First-principles data

Task: estimate the HSE06 result for a missing B atom (v_B) in KB₂₁H₁₈ (No. 5) (Wyck. 4c, x/a = 0.24, y/b = 0.19, z/c = 0.37).
Answer: donor level (+1/0) above E_v 1.06 eV, donor ionization energy (+1/0) 4.36 eV, acceptor ionization energy (0/-1) 2.70 eV and acceptor level (0/-1) below E_c 2.72 eV

Q: What does PET-MAD-S 1.6 (machine-learned potential) give for K3LuH2F4 (C2/m)?
A: The G_VRH is 13.82 GPa, the aggregate Young's modulus Y (VRH) is 35.55 GPa, the Poisson's ratio from the Hill-averaged bulk and shear moduli is 0.286, the longitudinal acoustic velocity (polycrystalline average) is 3.734 km/s, the shear sound speed (polycrystalline) is 2.044 km/s and the elastic Debye temperature θ_D is 256.2 K.

Q: What does r²SCAN+rVV10 give for C₁₄H₃₄N₄O₄ (No. 2)?
A: The elastic modulus c44 is 12.8 GPa, the elastic modulus c55 is 5.7 GPa, the elastic modulus c66 is 8.4 GPa, the elastic modulus c14 is 8.0 GPa, the elastic modulus c15 is 3.4 GPa and the elastic modulus c16 is 5.9 GPa.

Task: estimate the PBEsol result for substitutional Sc on the U site (Sc_U) in UAsSb (No. 129) (substitution level 1/8).
Answer: density of electronic states g(E) within roughly 0.4 eV on either side of the Fermi level 1.709 states/eV per atom, spin polarisation near the Fermi level 11.78 %, net spin magnetisation per cell 2.043 μ_B and largest atomic spin magnetic moment 1.580 μ_B

Task: estimate the r²SCAN result for Sc₄TeSe₂ (No. 63).
Answer: compression modulus 79 GPa

Task: estimate the r²SCAN result for Mn₇S₃Te₄ (No. 44) (remark: not the ground state).
Answer: lowest optical-branch frequency at the BZ center (negative for an imaginary mode) 28.68 cm⁻¹

Task: estimate the r²SCAN+U result for Ac₂AlVO₆ (No. 12).
Answer: electron occupation of the 3d subshell per vanadium atom 3.1, mean energy of the filled vanadium 3d states measured from the valence band edge -2.36 eV, electron occupation of the 2p subshell per oxygen atom 4.9 and mean energy of the filled oxygen 2p states measured from the valence band edge -3.89 eV

Task: estimate the r²SCAN result for the (100) face of GaAlO₃ (No. 33) (3 O termination above 2 O, from the bulk band edges).
Answer: surface IP 7.78 eV